Simulation summary

compound & symmetry & system & theory & remark & energetically favoured charge state throughout the gap [e] \\
\hline
InGaZnO4 & P2/m & F on O's site next to Si on Ga's site, an ordered alloy & hybrid DFT (HSE06) & shallow levels aren't counted & 2 \\
zinc-blende SiGe & - & boron incorporated on the silicon sublattice adjacent to gallium incorporated on the silicon sublattice, an ordered alloy & hybrid DFT (HSE06) & B_Si–Ga_Si(-2) can rearrange into a lower defect; shallow levels aren't counted & -2 \\
c-Si & - & substitutional boron dopant adjacent to the lithium interstitial & hybrid DFT (HSE06) & shallow levels aren't counted & 0 \\